Calculated properties

formula & symmetry & theory & remark & energy of mixing from CoRu2Cu and CoAl2Cu in the P4/mmm structure [meV/atom] \\
\hline
CoAlRuCu & I4/mmm, tetragonal & PET-OMat-S (machine-learned potential) & doubtful: the cell and its end members may not have kept one structure & -97.28 \\